At the BEEF-vdW level, NiSiP2 in P-4m2 (P-4m2 order) shows a mean density of states in a window of roughly ±0.4 eV centred on EF of 0.413 states/eV per atom.
At the HISS level, Pb replacing In (Pb_In) (3-fold site) in Ba₃In₅ in P6₃/mmc, #194 (1/20 substitution) shows a mean density of states in a window of roughly ±0.4 eV centred on EF of 0.371 states/eV per atom.
According to r2SCAN, a neutral O vacancy (site 1 of 3) in Sr2ZrTaO6 in P-1 (30-atom cell) has a mean density of states in a window of roughly ±0.4 eV centred on EF of 0.269 states/eV per atom.
According to r2SCAN, Al substituting for Mg (site 1 of 2) in Mg2La in P63/mmc (1 in 24) has a mean density of states in a window of roughly ±0.4 eV centred on EF of 0.953 states/eV per atom.
At the r²SCAN+D3(BJ) level, TiMo₄S₈Se₂ in Cm, #8 shows a mean density of states in a window of roughly ±0.4 eV centred on EF of 0.277 states/eV per atom.
At the PBEsol level, SrRhNiSb2 in P4/nmm shows a mean density of states in a window of roughly ±0.4 eV centred on EF of 0.601 states/eV per atom.
According to SG4, a neutral native N interstitial (Nᵢ) in In₄AlN₂As₃ in P1, #1 (cell size N_atoms = 30) has a mean density of states in a window of roughly ±0.4 eV centred on EF of 0.228 states/eV per atom.
According to r²SCAN+D3(BJ), Y replacing La (Y_La) in LaIr₂Zn₂B in P4/mmm, #123 (1/4 substitution) has a mean density of states in a window of roughly ±0.4 eV centred on EF of 0.261 states/eV per atom.
At the WC level, BaAl₂Ge₂ in Fmmm, #69 shows a mean density of states in a window of roughly ±0.4 eV centred on EF of 0.241 states/eV per atom.
According to r2SCAN, FeSn₂ in Fddd, #70 (nonmagnetic calculation) has a mean density of states in a window of roughly ±0.4 eV centred on EF of 0.955 states/eV per atom.
At the LDA level, Ti₂MnCdC in I4/mmm, #139 (cell parameters taken from Sc₂MnCdC) shows a mean density of states in a window of roughly ±0.4 eV centred on EF of 1.129 states/eV per atom and a maximum atom-resolved spin moment of 2.149 μ_B.
At the OFR2 level, TiSn₃S₄Te₄ in C2, #5 (ε_biax = +1.5% in the (100) plane) shows a mean density of states in a window of roughly ±0.4 eV centred on EF of 0.391 states/eV per atom.